{"compound": "Rb3KPo2", "space_group": "P-4m2", "method": "r2SCAN + spin-orbit coupling", "spin-orbit-induced spin splitting in the valence band [meV]": 3, "spin-splitting coefficient αVB [eV Å]": 0.06, "conduction-band spin splitting Δc [meV]": 0.00}
{"compound": "AgZrCl6", "space_group": "C2/m", "method": "r2SCAN+rVV10 shifted to the HSE06 gap", "calculated absorption onset relative to the band gap [eV]": 0.06, "lowest photon energy with direct absorption coefficient α_dir ≥ 10 μm⁻¹ [eV]": 1.65, "coefficient of direct absorption for 589 nm light [per μm]": 4.1, "photovoltaic efficiency limit of a 0.5 μm film from direct optical transitions [%]": 26.0}
{"compound": "Y2Rh2Cu15", "space_group": "R-3m", "method": "r2SCAN meta-GGA", "real part of the dielectric constant at a wavelength of 633 nm": -12, "imaginary part of the dielectric constant at a wavelength of 633 nm": 21}
{"compound": "Ca2LaRh2", "space_group": "Immm", "method": "r2SCAN meta-GGA", "wavelength of the reflectance dip [nm]": 630, "dip reflectance [%]": 48}
{"compound": "FeCo4", "space_group": "I4/m", "method": "r2SCAN meta-GGA", "plasma energy [eV]": 7.46, "√⟨v_F²⟩ [×10⁵ m/s]": 5.74, "ρλ [×10⁻¹⁶ Ω m²]": 6.72, "lowest plasma frequency ωp [eV]": 7.40, "maximum plasma frequency [eV]": 7.58, "ρ × λ (best axis) [×10⁻¹⁶ Ω m²]": 6.07}
{"compound": "TiN(001) on La-ended La2SiO5(010) (X1 oxyorthosilicate structure)", "method": "r2SCAN+rVV10", "remark": "this method failed a lab check: a work of adhesion's change between two substrates", "interfacial cleavage energy [J m⁻²]": 1.12, "work of adhesion (limited to the metal's work of cohesion) [J m⁻²]": 1.12, "Young–Dupré contact angle [deg]": 112}
{"compound": "Hg5Te4Se", "space_group": "R3m", "method": "r2SCAN+rVV10", "calculated Eg (with SOC) [eV]": 0.00}
{"compound": "BaCu2F8", "space_group": "C2", "system": "free carriers (electrons)", "method": "HSE06 + spin-orbit coupling", "remark": "The electrons are so heavy that they may hop rather than move in bands, which the calculation assumes", "thermopower at room temperature for a doping level of 1e+18 cm⁻³ [μV/K]": -808, "thermopower at room temperature for a doping level of 1e+19 cm⁻³ [μV/K]": -610, "thermopower at room temperature for a doping level of 1e+20 cm⁻³ [μV/K]": -411, "thermopower at room temperature for a doping level of 1e+21 cm⁻³ [μV/K]": -211}
{"compound": "Hf4SnPN2", "space_group": "P-6m2", "method": "r2SCAN meta-GGA", "imaginary part of the interband dielectric function at 3 eV": 15, "imaginary part of the interband dielectric function at 5 eV": 8.5}
{"compound": "TlHg3Cd3GeAs3Se12", "space_group": "R3", "system": "(10-11) face", "method": "r2SCAN+rVV10", "remark": "may be polar", "surface energy σ [J m⁻²]": 0.5}
{"compound": "VZn2", "space_group": "I4/mmm", "method": "r2SCAN meta-GGA", "remark": "The state that began with all its spins parallel has lost its moments, and lies 141 meV per spin above this order in r2SCAN, which is far less than parallel spins do in the model. So its spins don't follow the model, and none of these values can be relied on", "TN [K]": 732, "magnetic ordering temperature in the mean-field approximation [K]": 1430, "Weiss temperature [K]": -1650, "total magnon bandwidth W_mag [meV]": 537, "highest magnon speed [km s⁻¹]": 180}
{"compound": "Ca3LaGa2", "space_group": "Pmc2_1", "method": "r2SCAN meta-GGA", "modulus of rigidity [GPa]": 16.7, "modulus of elasticity [GPa]": 42.9, "Poisson coefficient": 0.29, "mass density [g/cm³]": 3.72, "inverse volume compressibility [GPa]": 32.4, "universal anisotropic index": 1.4}
{"compound": "BaSrTeSe", "space_group": "R3m", "method": "r2SCAN+rVV10 and r2SCAN", "remark": "signs depend on the cell's orientation", "e15 component of the piezoelectric stress tensor [C m⁻²]": 0.04, "e22 component of the piezoelectric stress tensor [C m⁻²]": -0.04, "e31 component of the piezoelectric stress tensor [C m⁻²]": 0.05, "e33 component of the piezoelectric stress tensor [C m⁻²]": -0.01}
{"compound": "La2MnGaO6", "space_group": "P2_1/c", "system": "at 600 kelvin", "method": "r2SCAN+U", "frequency below which phonons contribute 50% of κL in 100 nm grains [cm^-1]": 64, "frequency below which phonons contribute 90% of κL in 100 nm grains [cm^-1]": 410}
{"compound": "Co2HfGe", "space_group": "Fm-3m", "method": "r2SCAN meta-GGA", "mass density [g/cm³]": 11.36, "atomisation energy per atom [eV per atom]": 5.36, "N(EF) [per eV per atom]": 0.17}
{"compound": "SrRh4As2", "space_group": "P4_2/mnm", "method": "r2SCAN meta-GGA", "C_abs/V of a small sphere in water (400–700 nm) [μm²/μm³]": 18, "C_abs/V of a small sphere in water (700–1350 nm) [μm²/μm³]": 3.9}
{"compound": "Pb6CdTe7", "space_group": "I4/mmm", "method": "mBEEF", "calculated maximum gap around the Fermi energy [eV]": 0.529, "calculated electronic gap between occupied and empty levels [eV]": 0.529}
{"compound": "BaNiO3", "space_group": "P63mc", "system": "+1% biaxial strain in the (0001) plane", "method": "HSE06+BSE", "E_opt (first bright exciton) [eV]": 2.740}
{"compound": "Li4Gd3Si4", "space_group": "Immm", "method": "r2SCAN meta-GGA", "magnetization M [Bohr magnetons per atom]": 0.0}
{"compound": "GaTeF", "space_group": "Pnnm", "method": "r2SCAN+rVV10", "m*h,∥c [m0]": 0.72, "hole effective mass along b [m0]": 0.83, "hole eff. mass (a direction) [m0]": 1.6}
{"compound": "Na2HgTe2", "space_group": "Ibam", "method": "r2SCAN meta-GGA", "r2SCAN gap without SOC [eV]": 0.84}
{"compound": "Na4CdOF4", "space_group": "P4/mmm", "method": "HSE06 hybrid DFT", "calculated Eg [eV]": 1.8}
{"compound": "KMnP", "space_group": "P4/nmm", "method": "r2SCAN + spin-orbit coupling", "magnetocrystalline anisotropy K [MJ/m³]": 0.34, "magnetic anisotropy ΔE [meV per magnetic atom]": 0.14}
{"compound": "La4Ge3", "space_group": "I-43d", "method": "r2SCAN meta-GGA", "DOS at EF [per eV per atom]": 0.026}
{"compound": "Li2ScNpSe4", "space_group": "P2/m", "method": "r2SCAN meta-GGA", "average net Bader charge per Li atom [e]": 0.91, "average net Bader charge per Sc atom [e]": 1.81, "average net Bader charge per Np atom [e]": 1.77, "average net Bader charge per Se atom [e]": -1.35}
{"compound": "Sr2TaP2", "space_group": "Pmmn", "method": "r2SCAN meta-GGA", "volume [A^3/atom]": 25}
{"compound": "Na3Pr(BO3)2", "space_group": "P2_1/c", "method": "r2SCAN meta-GGA", "formation energy per atom [eV per atom]": -2.6}
{"compound": "a-HfO2 with a Zn overlayer", "method": "r2SCAN meta-GGA", "remark": "a learned potential made the glass", "vacuum WF of the gate electrode with the dielectric removed [eV]": 4.160, "work of separation with slabs frozen at the interface geometry [J m⁻²]": 0.869}
{"compound": "LiHfNO", "space_group": "Pmmn", "method": "GW (G₀W₀@HSE06)", "calculated Eg [eV]": 3.5}
{"compound": "Co3P", "space_group": "P4/nmm", "method": "r2SCAN meta-GGA", "mass density [g/cm³]": 7.80, "energy above the lowest-energy combination of other phases [meV/atom]": 18, "atomisation energy per atom [eV per atom]": 4.72, "N(EF) [per eV per atom]": 0.51}
{"compound": "Ba2AuZnGe2", "space_group": "P-6m2", "method": "r2SCAN meta-GGA", "elastic constant C11 [GPa]": 97.5, "elastic constant C12 [GPa]": 40.1, "elastic constant C13 [GPa]": 25.2, "elastic constant C33 [GPa]": 73.9, "elastic constant C44 [GPa]": 26.7}
{"compound": "MgGeO3", "space_group": "Pbca", "system": "Al_Mg defect, Wyckoff 8c, x = 0.15, y = 0.12, z = 0.16, in the chemical potential limit that most favors the defect", "method": "r2SCAN with HSE06 band edges", "remark": "further charges may be stable", "formation energy (EF = Eg/2) [eV]": -0.53}